First-principles data

With r2SCAN, we obtain for D024 HfPt3 [P63/mmc] a conventional cell volume of 257.4 Å³ and a number of formula units Z of 4. Calculations on Co3In4Ga3 [Im-3m] with r2SCAN yield a conventional cell volume of 716.4 Å³ and a number of atoms in the cell of 40. Calculations on Li$_2$MoO$_3$(TeO$_3$) [No. 14] with r²SCAN+D4 yield a conventional cell volume (40 atoms) of 480.8 Å³. With r²SCAN+rVV10, we obtain for Ti$_2$OI$_2$ [No. 139] a conventional cell volume (10 atoms) of 238.5 Å³. With HSEsol, we obtain for Ba$_3$V$_4$O$_{13}$ [No. 15] a conventional cell volume (Z = 4) of 1316 Å³ and a volume per atom of 16.45 Å³. With MACE-MPA-0 (machine-learned potential), we obtain for BaCeN$_2$ [No. 194] a conventional cell volume of 152.1 Å³, a number of formula units Z of 2 and a volume per atom of 19.01 Å³. Calculations on vacancy-ordered double perovskite Rb2PtCl6 [Fm-3m] with r2SCAN yield a conventional cell volume (36 atoms) of 996.4 Å³ and a volume per atom of 27.68 Å³. Calculations on SnGeSi4N8 [Pm] with GFN1-xTB (tight binding) yield a conventional cell volume of 165.0 Å³, a number of formula units Z of 1 and a volume per atom of 11.78 Å³. Calculations on ZrIrH$_6$Te [No. 12] with r2SCAN yield a conventional cell volume (Z = 4) of 497.9 Å³. With PET-OMAD-S (machine-learned potential), we obtain for LaVSe$_4$ [No. 88] a conventional cell volume (Z = 4) of 631.4 Å³. Calculations on K$_2$CuNbS$_4$ [No. 70] with r²SCAN+rVV10 yield a conventional cell volume of 1638 Å³ and a number of atoms in the cell of 64. Calculations on AuAlSe2 [C2/m] with PET-OMat-S (machine-learned potential) yield a conventional cell volume (Z = 2) of 189.6 Å³. Calculations on TiTa$_2$C$_2$ [No. 15] with r2SCAN yield a conventional cell volume (Z = 4) of 253.5 Å³. Calculations on WO$_3$ [No. 165] with HSE06 yield a conventional cell volume (Z = 12) of 682.1 Å³. Calculations on perovskite BaZrS$_3$ with r²SCAN+D3 yield a conventional cell volume (20 atoms) of 496.2 Å³. Calculations on perovskite KZnF3 [Pm-3m] with PET-OMAD-S (machine-learned potential) yield a conventional cell volume of 66.62 Å³, a number of atoms in the cell of 5 and a volume per atom of 13.32 Å³. With r2SCAN, we obtain for Hf$_4$BiAsP$_2$ [No. 187] a conventional cell volume (Z = 1) of 159.6 Å³. With PET-OMAD-S (machine-learned potential), we obtain for Zr$_4$RhGe [No. 97] a conventional cell volume (12 atoms) of 230.4 Å³ and a volume per atom of 19.20 Å³. With r2SCAN, we obtain for perovskite CeLuO$_3$ a conventional cell volume of 288.2 Å³, a number of atoms in the cell of 20 and a volume per atom of 14.41 Å³. With r2SCAN, we obtain for Pd$_3$Au$_3$Cu$_2$ [No. 71] a conventional cell volume (Z = 2) of 240.0 Å³. Calculations on Na$_2$BiInS$_4$ [No. 10] with r2SCAN yield a conventional cell volume of 180.1 Å³ and a number of atoms in the cell of 8. Calculations on zircon-type LuVO4 [I41/amd] with vdW-DF-cx yield a conventional cell volume (24 atoms) of 306.0 Å³. Calculations on Ga3AlP3As [Pmm2] with PBEsol yield a conventional cell volume of 332.5 Å³, a number of formula units Z of 2 and a volume per atom of 20.78 Å³. Calculations on HfZrTiNi$_3$PdAs$_4$ [No. 6] with r2SCAN yield a conventional cell volume of 176.2 Å³ and a number of formula units Z of 1. Calculations on C15 LaRu2 [Fd-3m] with vdW-DF-cx yield a conventional cell volume of 441.4 Å³ and a number of formula units Z of 8. With PET-OMat-S (machine-learned potential), we obtain for potassium hexafluorobismuthate [P4_2/mcm, #132] a conventional cell volume (16 atoms) of 304.9 Å³. With PBEsol, we obtain for TiSnS$_4$ [No. 74] a conventional cell volume of 508.5 Å³, a number of atoms in the cell of 24 and a volume per atom of 21.19 Å³. With PBEsol, we obtain for VB [Pnma] a conventional cell volume of 71.03 Å³, a number of atoms in the cell of 8 and a volume per atom of 8.879 Å³. Calculations on SnSi$_6$C$_3$ [No. 8] with PBEsol yield a conventional cell volume (20 atoms) of 273.4 Å³ and a volume per atom of 13.67 Å³. Calculations on WMoRu$_5$Cu [No. 38] with r2SCAN yield a conventional cell volume (Z = 2) of 220.5 Å³ and a volume per atom of 13.78 Å³. With PET-OMAD-S (machine-learned potential), we obtain for LuScIn2N4 [Cm] a conventional cell volume (Z = 2) of 196.5 Å³. With r2SCAN, we obtain for CoNiPt$_2$ [No. 65] a conventional cell volume of 106.4 Å³, a number of formula units Z of 2 and a volume per atom of 13.30 Å³.